Within r2SCAN+U, La5W2O12 [No. 12] is found to have a minimum W–O interatomic distance of 1.93 angstrom and a minimum La–O interatomic distance of 2.41 angstrom.
CaAu2 (101) [No. 74] (2 Au termination above Ca) was studied in r²SCAN, where its electron work function equals 4.45 eV.
LaScS3 [No. 62] was studied in r2SCAN shifted to the HSE06 gap, where its refractive index n_a at 589 nm equals 2.98, its RI at 589 nm (along b) equals 3.05 and its real part of the refractive index for E ∥ c at 589 nm equals 3.05.
Li3Bi2ScS6 [No. 12] was studied in r²SCAN, where its conduction-band effective mass at 2° from the normal to the (001) plane equals 3.3 mₑ and its electron effective mass perpendicular to that direction equals 0.34 mₑ.
Within SevenNet-l3i5 (machine-learned potential), In2Ga2AsP2Sb [No. 3] (under an applied pressure of 1.5 GPa) is found to have a frequency of the lowest Γ-point optical mode (negative values denote imaginary frequencies) of 62.29 cm^-1.
Within optPBE-vdW, Cd2Zn2SSe3 [No. 160] is found to have an atomic volume of 26.0 Å3/atom.
K2Hf(PO4)2 [No. 147] was studied in r²SCAN, where its E_coh with spin-orbit coupling equals 5.70 eV per atom.
Within r2SCAN+rVV10, TlReCl4 [P-1] is found to have an electric field gradient (EFG) V_zz at thallium nuclei of 8.71 ×10²¹ V/m², a (V_xx − V_yy)/V_zz at the Tl site of 0.40, an electric field gradient (EFG) V_zz at rhenium nuclei of 47.2 ×10²¹ V/m², a (V_xx − V_yy)/V_zz at the Re site of 0.01, an absolute value of the nuclear quadrupole coupling constant of rhenium of 2214 MHz and a maximum rhenium nuclear quadrupole resonance (NQR) frequency of 664 MHz.